Formula  Method  Bulk modulus [GPa]  Static dielectric constant  Mass density (ρ) [g/cm3]
Cd-ZIF with Cl at the 2-position and H at the 4- and 5-positions of the linker  Ours   (PBE-D4)  4.76  2.08  1.06